DFT results

| Formula | Space group | Theory | Result |
|---|---|---|---|
| ZrBrCl4 | C2 | optB86b-vdW | net moment per formula unit 0.00 μB |
| BaMgF4 | Cmc21 | DFT (r2SCAN) | net moment per formula unit 0.00 μB |
| magnesium tantalum nitride (Mg2TaN3) | Cmc21 | DFT (r2SCAN) | total magnetic moment 0.00 μB per formula unit |
| magnesium vanadium oxide (Mg3V2O8) | R-3m | DFT (r2SCAN) | total magnetic moment 0.00 μB per formula unit |